Calculated properties

Within HSE, CdInGeAs3 [Cm] is found to have a calculated bandgap energy of 0.00 eV.
Rb2AgBiBr6 [Fm-3m] was studied in GGA-PBEsol, where its calculated bandgap energy equals 1.05 eV.
Cl on O's site in KAu(IO3)4 [C2] (site 4c at 0.12 0.82 0.4) was studied in HSE, where its transition level ε(+/0) measured from the VBM equals 2.72 eV, its transition level ε(+/0) measured down from the CBM equals 1.02 eV, its transition level ε(0/-) measured from the VBM equals 2.94 eV and its transition level ε(0/-) measured down from the CBM equals 0.80 eV.
Ti4W2Ga3C3 [C2/c] was studied in r²SCAN, where its volume equals 13.3 Å³ per atom.
Within r²SCAN+rVV10, monoclinic C16H14CaO8 [#15] is found to have a splitting of the top two valence bands of 0.00 eV.
(C4H4N2)(C6H2O4Cl2) [P-1] was studied in r²SCAN+rVV10, where its splitting of the top two valence bands equals 0.58 eV.
cubic sodium palladium hydride Na2PdH6 [#225] was studied in HSE, where its calculated minimum vertical gap between the valence and conduction bands equals 4.70 eV and its calculated E_gap with SO coupling equals 3.84 eV.
Within HSE, monoclinic sodium lithium plutonium selenide Na3LiPu2Se6 [#12] is found to have a calculated minimum vertical gap between the valence and conduction bands of 1.39 eV.